Computed values

We ran r2SCAN+U on AsCCrNa2O7 [P2_1/m, #11] and found that its magnitude of the As quadrupole coupling constant is 18.7 MHz and its highest NQR transition frequency for As is 9.36 MHz.